First-principles data

Formula	Symmetry	Case	Theory	Remark	Result
BiAsO₃	P2₁	-	r2SCAN+D4	-	net magnetic moment μ 0.00 μB per atom
Ba₃Si₆O₁₂N₂	R3̄	-	DFT (r2SCAN)	-	E_form -2.88 eV atom⁻¹
Ti₂AlC/GaN(101̄0)	-	-	r2SCAN with HSE06 band edges	this method failed its lab check	n-SBH 0.78 eV; p-SBH 2.37 eV
monoclinic Ta₂Se₃(101̄)/tetragonal Ba₂ZnN₂(101) stack	-	-	r2SCAN+rVV10 with HSE06 band edges	this method failed a lab check: a barrier's change between two metals on one substrate	n-SBH 0.809 eV; p-SBH 0.375 eV
Ta₂W₃S₈Se₂	Cm	two-dimensional structure, 1L	rVV10	-	cleavage energy 0.46 J/m^2
K₂Er₂PaS₆	C2/m	-	r2SCAN+rVV10	-	electron density-of-states effective mass 1.7 m₀; CB effective density of states at 300 K 5.5e+19 cm^-3; E(next same-spin CB) − E(lowest CB) 0.06 eV; separation between the spin-up and spin-down conduction band minima 0.11 eV; density of states effective mass of holes 11 m₀; effective valence band density of states (300 K) 9.5e+20 cm^-3
Y₄Sn₂N	I4/mmm	-	DFT (r2SCAN)	-	V/N 25.1 Å^3/atom
YPt₂In₃	P6/mmm	-	DFT (r2SCAN)	-	bulk modulus B_0 112 GPa
Sc₃Pt₂Ag	P4/mmm	-	DFT-PBEsol	-	E_form -0.92 eV atom⁻¹
Sr(VO)2(PO4)2	Fdd2	at 300 K	r2SCAN+U	-	heat-carrier mean free path (median) 38 nm; median v_g (heat carriers) 3.6 km/s; κ-weighted median phonon relaxation time 8.5 ps
Sc₂Zr₂BiAs	I4mm	-	DFT (r2SCAN)	-	computed SOC-corrected band gap 0.00 eV
ZnBeSe₂	I4̄2d	neutral Zn vacancy, under zinc-rich conditions	r2SCAN+rVV10	-	formation energy E_f 3.84 eV